Computed values

When the interface of AlxGa1−xP (x = 0.9375) with GaAs1−xPx (x = 0.8125) grown on GaAs0.0625P0.9375(001) is calculated with HSE06+SOC, the ΔEc (GaAs0.1875P0.8125 relative to Al0.9375Ga0.0625P) is 0.560 eV, the ΔEv (Al0.9375Ga0.0625P relative to GaAs0.1875P0.8125) is -0.715 eV, the theoretical band gap Eg of Al0.9375Ga0.0625P is 2.227 eV and the theoretical band gap Eg of GaAs0.1875P0.8125 is 2.071 eV.
We ran HSE06+SOC on the interface of GaAs1−xPx (x = 0.625) with ZnxCd1−xS (x = 0.8125) grown on Al0.4375Ga0.5625P(110) (remark: this method failed a lab check: barrier for electrons) and found that its ΔEc (Zn0.8125Cd0.1875S relative to GaAs0.375P0.625) is -0.184 eV.
When In0.75Ga0.25As/AlAs0.375Sb0.625 on In0.25Al0.75As(001) is calculated with HSE06+SOC, the ΔEc (AlAs0.375Sb0.625 relative to In0.75Ga0.25As) is 0.858 eV, the ΔEv (In0.75Ga0.25As relative to AlAs0.375Sb0.625) is -0.128 eV, the theoretical band gap Eg of In0.75Ga0.25As is 0.468 eV and the theoretical band gap Eg of AlAs0.375Sb0.625 is 1.20 eV.
When Zn0.625Cd0.375S/AlP on Zn0.375Mg0.625S(110) is calculated with HSE06+SOC (remark: this method failed a lab check: barrier for electrons), the ΔEc (AlP relative to Zn0.625Cd0.375S) is 0.118 eV.
When the interface of AlxGa1−xN (x = 0.75) with InxAl1−xN (x = 0.125) grown on Al0.875Ga0.125N(10−10) is calculated with HSE06+SOC, the ΔEc (In0.125Al0.875N relative to Al0.75Ga0.25N) is -0.370 eV, the theoretical band gap Eg of Al0.75Ga0.25N is 4.96 eV and the theoretical band gap Eg of In0.125Al0.875N is 4.58 eV.
When the interface of In0.9375Ga0.0625As0.5625Sb0.4375 with GaSb grown on In0.3125Ga0.6875Sb(001) is calculated with HSE06+SOC, the ΔEc (GaSb relative to In0.9375Ga0.0625As0.5625Sb0.4375) is 0.537 eV, the ΔEv (In0.9375Ga0.0625As0.5625Sb0.4375 relative to GaSb) is -0.304 eV, the theoretical band gap Eg of In0.9375Ga0.0625As0.5625Sb0.4375 is 0.063 eV and the theoretical band gap Eg of GaSb is 0.296 eV.
We ran a dielectric-dependent hybrid+SOC on Ba0.5Ca0.5Sn0.5Ge0.5O3/SrSn0.25Ti0.75O3 on NdGaO3(001) (remark: this method failed a lab check: barrier for electrons) and found that its ΔEc (SrSn0.25Ti0.75O3 relative to Ba0.5Ca0.5Sn0.5Ge0.5O3) is 0.486 eV.
We ran HSE06+SOC on the interface of CdxMg1−xS (x = 0.9375) with MgSe grown on InP(001) and found that its ΔEc (MgSe relative to Cd0.9375Mg0.0625S) is 1.143 eV, its ΔEv (Cd0.9375Mg0.0625S relative to MgSe) is 0.178 eV, its theoretical band gap Eg of Cd0.9375Mg0.0625S is 2.203 eV and its theoretical band gap Eg of MgSe is 3.524 eV.
When In0.5Ga0.5P/In0.5Al0.25Ga0.25As0.625P0.375 on GaAs(001) is calculated with HSE06+SOC, the ΔEc (In0.5Al0.25Ga0.25As0.625P0.375 relative to In0.5Ga0.5P) is -0.152 eV, the ΔEv (In0.5Ga0.5P relative to In0.5Al0.25Ga0.25As0.625P0.375) is -0.295 eV, the theoretical band gap Eg of In0.5Ga0.5P is 1.94 eV and the theoretical band gap Eg of In0.5Al0.25Ga0.25As0.625P0.375 is 1.49 eV.
When the interface of In0.25Al0.5625Ga0.1875As0.0625P0.9375 with InxAl1−xP (x = 0.4375) grown on GaAs(001) is calculated with HSE06+SOC, the ΔEc (In0.4375Al0.5625P relative to In0.25Al0.5625Ga0.1875As0.0625P0.9375) is 0.069 eV, the ΔEv (In0.25Al0.5625Ga0.1875As0.0625P0.9375 relative to In0.4375Al0.5625P) is 0.112 eV, the theoretical band gap Eg of In0.25Al0.5625Ga0.1875As0.0625P0.9375 is 1.996 eV and the theoretical band gap Eg of In0.4375Al0.5625P is 2.177 eV.
We ran HSE06+SOC on In0.625Ga0.375As/In0.625Al0.375As on InP(001) and found that its ΔEc (In0.625Al0.375As relative to In0.625Ga0.375As) is 0.428 eV, its ΔEv (In0.625Ga0.375As relative to In0.625Al0.375As) is 0.185 eV, its theoretical band gap Eg of In0.625Ga0.375As is 0.536 eV and its theoretical band gap Eg of In0.625Al0.375As is 1.149 eV.
When Mg0.1875Zn0.8125O/ZnO on GaN(0001) is calculated with HSE06+SOC, the ΔEc (ZnO relative to Mg0.1875Zn0.8125O) is -0.246 eV, the theoretical band gap Eg of Mg0.1875Zn0.8125O is 2.844 eV and the theoretical band gap Eg of ZnO is 2.459 eV.
We ran HSE06+SOC on the interface of ZnxCd1−xSe (x = 0.6875) with GaAs0.0625P0.625Sb0.3125 grown on Ge(110) (remark: this method failed a lab check: barrier for electrons) and found that its ΔEc (GaAs0.0625P0.625Sb0.3125 relative to Zn0.6875Cd0.3125Se) is 0.523 eV.
We ran a dielectric-dependent hybrid+SOC on LaInO3/Ba0.5Sr0.5ZrO3 on LaInO3(001) (remark: this method failed a lab check: barrier for electrons) and found that its ΔEc (Ba0.5Sr0.5ZrO3 relative to LaInO3) is 0.206 eV.
When GaAs0.3125Sb0.6875/In0.4375Ga0.5625As on InP(001) is calculated with HSE06+SOC, the ΔEc (In0.4375Ga0.5625As relative to GaAs0.3125Sb0.6875) is -0.564 eV, the ΔEv (GaAs0.3125Sb0.6875 relative to In0.4375Ga0.5625As) is 0.540 eV, the theoretical band gap Eg of GaAs0.3125Sb0.6875 is 0.652 eV and the theoretical band gap Eg of In0.4375Ga0.5625As is 0.627 eV.
When the interface of Hg0.5Mg0.5Se0.75Te0.25 with ZnTe grown on GaSb(001) is calculated with HSE06+SOC, the ΔEc (ZnTe relative to Hg0.5Mg0.5Se0.75Te0.25) is 1.324 eV, the ΔEv (Hg0.5Mg0.5Se0.75Te0.25 relative to ZnTe) is -0.511 eV, the theoretical band gap Eg of Hg0.5Mg0.5Se0.75Te0.25 is 1.146 eV and the theoretical band gap Eg of ZnTe is 1.959 eV.
When the interface of β-AlGaO3 with β-(AlxGa1−x)2O3 (x = 0.375) grown on β-AlGaO3(010) is calculated with a dielectric-dependent hybrid+SOC, the ΔEc (β-Al0.75Ga1.25O3 relative to β-AlGaO3) is -0.339 eV, the theoretical band gap Eg of β-AlGaO3 is 6.41 eV and the theoretical band gap Eg of β-Al0.75Ga1.25O3 is 6.04 eV.
When the interface of In0.3125Ga0.6875As0.1875Sb0.8125 with AlAs1−xSbx (x = 0.8125) grown on GaSb(001) is calculated with HSE06+SOC, the ΔEc (AlAs0.1875Sb0.8125 relative to In0.3125Ga0.6875As0.1875Sb0.8125) is 0.666 eV, the ΔEv (In0.3125Ga0.6875As0.1875Sb0.8125 relative to AlAs0.1875Sb0.8125) is 0.482 eV, the theoretical band gap Eg of In0.3125Ga0.6875As0.1875Sb0.8125 is 0.292 eV and the theoretical band gap Eg of AlAs0.1875Sb0.8125 is 1.44 eV.
We ran HSE06+SOC on the interface of InxGa1−xAs (x = 0.625) with GaAs1−xSbx (x = 0.625) grown on InP(001) and found that its ΔEc (GaAs0.375Sb0.625 relative to In0.625Ga0.375As) is 0.581 eV, its ΔEv (In0.625Ga0.375As relative to GaAs0.375Sb0.625) is -0.470 eV, its theoretical band gap Eg of In0.625Ga0.375As is 0.536 eV and its theoretical band gap Eg of GaAs0.375Sb0.625 is 0.648 eV.
When MgS0.4375Te0.5625/Hg0.1875Mg0.8125S0.4375Te0.5625 on MgSe0.625Te0.375(001) is calculated with HSE06+SOC, the ΔEc (Hg0.1875Mg0.8125S0.4375Te0.5625 relative to MgS0.4375Te0.5625) is -0.768 eV, the ΔEv (MgS0.4375Te0.5625 relative to Hg0.1875Mg0.8125S0.4375Te0.5625) is -0.086 eV, the theoretical band gap Eg of MgS0.4375Te0.5625 is 2.884 eV and the theoretical band gap Eg of Hg0.1875Mg0.8125S0.4375Te0.5625 is 2.031 eV.
We ran HSE06+SOC on ZnSe0.5Te0.5/Hg0.1875Cd0.5Mg0.3125S0.5Se0.5 on InP(001) and found that its ΔEc (Hg0.1875Cd0.5Mg0.3125S0.5Se0.5 relative to ZnSe0.5Te0.5) is -0.928 eV, its ΔEv (ZnSe0.5Te0.5 relative to Hg0.1875Cd0.5Mg0.3125S0.5Se0.5) is 0.850 eV, its theoretical band gap Eg of ZnSe0.5Te0.5 is 1.94 eV and its theoretical band gap Eg of Hg0.1875Cd0.5Mg0.3125S0.5Se0.5 is 1.86 eV.
When the interface of In0.4375Al0.5625As0.75Sb0.25 with In0.375Al0.625As0.75Sb0.25 grown on GaSb(001) is calculated with HSE06+SOC, the ΔEc (In0.375Al0.625As0.75Sb0.25 relative to In0.4375Al0.5625As0.75Sb0.25) is 0.0643 eV, the ΔEv (In0.4375Al0.5625As0.75Sb0.25 relative to In0.375Al0.625As0.75Sb0.25) is -0.0242 eV, the theoretical band gap Eg of In0.4375Al0.5625As0.75Sb0.25 is 0.973 eV and the theoretical band gap Eg of In0.375Al0.625As0.75Sb0.25 is 1.01 eV.
When the interface of In0.125Ga0.875As0.9375P0.0625 with InxAl1−xP (x = 0.5625) grown on GaAs(001) is calculated with HSE06+SOC, the ΔEc (In0.5625Al0.4375P relative to In0.125Ga0.875As0.9375P0.0625) is 0.337 eV, the ΔEv (In0.125Ga0.875As0.9375P0.0625 relative to In0.5625Al0.4375P) is 0.711 eV, the theoretical band gap Eg of In0.125Ga0.875As0.9375P0.0625 is 1.154 eV and the theoretical band gap Eg of In0.5625Al0.4375P is 2.203 eV.
When the interface of β-AlxIn1−xGaO3 (x = 0.75) with β-AlxIn1−xGaO3 (x = 0.5) grown on β-Al0.75In0.25GaO3(001) is calculated with a dielectric-dependent hybrid+SOC, the ΔEc (β-Al0.5In0.5GaO3 relative to β-Al0.75In0.25GaO3) is -0.483 eV, the theoretical band gap Eg of β-Al0.75In0.25GaO3 is 5.496 eV and the theoretical band gap Eg of β-Al0.5In0.5GaO3 is 4.816 eV.
When the interface of InxAl1−xSb (x = 0.25) with ZnxMg1−xTe (x = 0.5) grown on Zn0.5Mg0.5Te(110) is calculated with HSE06+SOC (remark: this method failed a lab check: barrier for electrons), the ΔEc (Zn0.5Mg0.5Te relative to In0.25Al0.75Sb) is 0.068 eV.
In experiments on the interface of AlAs with GaAs, the valence band offset is 0.55 eV (GaAs's edge is the higher, approximate, (001) superlattice, photoluminescence). In experiments on the interface of GaAs with AlAs, the conduction band offset is 0.29 eV (AlAs's edge is the higher, 300 K). We ran HSE06+SOC on the interface of GaAs with AlAs grown on AlP(110) and found that its ΔEc (AlAs relative to GaAs) is -0.411 eV, its ΔEv (GaAs relative to AlAs) is 0.569 eV, its theoretical band gap Eg of GaAs is 1.24 eV and its theoretical band gap Eg of AlAs is 1.39 eV.
We ran HSE06+SOC on the interface of In0.3125Al0.5625Ga0.125N with GaN grown on GaN(0001) and found that its ΔEc (GaN relative to In0.3125Al0.5625Ga0.125N) is 0.309 eV and its theoretical band gap Eg of GaN is 3.223 eV.
We ran a dielectric-dependent hybrid+SOC on the interface of LaAlxSc1−xO3 (x = 0.25) with KxAg1−xTaO3 (x = 0.5) grown on LaAl0.25Sc0.75O3(001) (remark: this method failed a lab check: barrier for electrons) and found that its ΔEc (K0.5Ag0.5TaO3 relative to LaAl0.25Sc0.75O3) is -2.452 eV.
We ran HSE06+SOC on the interface of CdxMg1−xS (x = 0.125) with GaAs grown on GaAs(110) (remark: this method failed a lab check: barrier for electrons) and found that its ΔEc (GaAs relative to Cd0.125Mg0.875S) is -0.350 eV.
When the interface of β-(AlxGa1−x)2O3 (x = 0.25) with β-AlxIn1−xGaO3 (x = 0.5) grown on β-Ga2O3(001) is calculated with a dielectric-dependent hybrid+SOC, the ΔEc (β-Al0.5In0.5GaO3 relative to β-Al0.5Ga1.5O3) is -0.409 eV, the theoretical band gap Eg of β-Al0.5Ga1.5O3 is 5.391 eV and the theoretical band gap Eg of β-Al0.5In0.5GaO3 is 4.815 eV.
We ran HSE06+SOC on the interface of MgSe with MgS0.3125Se0.4375Te0.25 grown on InP(001) and found that its ΔEc (MgS0.3125Se0.4375Te0.25 relative to MgSe) is 0.0618 eV, its ΔEv (MgSe relative to MgS0.3125Se0.4375Te0.25) is -0.680 eV, its theoretical band gap Eg of MgSe is 3.52 eV and its theoretical band gap Eg of MgS0.3125Se0.4375Te0.25 is 2.91 eV.
When Al0.4375Ga0.5625As0.25P0.75/Al0.9375Ga0.0625P on In0.3125Ga0.6875P(001) is calculated with HSE06+SOC, the ΔEc (Al0.9375Ga0.0625P relative to Al0.4375Ga0.5625As0.25P0.75) is -0.340 eV, the ΔEv (Al0.4375Ga0.5625As0.25P0.75 relative to Al0.9375Ga0.0625P) is 0.401 eV, the theoretical band gap Eg of Al0.4375Ga0.5625As0.25P0.75 is 1.962 eV and the theoretical band gap Eg of Al0.9375Ga0.0625P is 2.023 eV.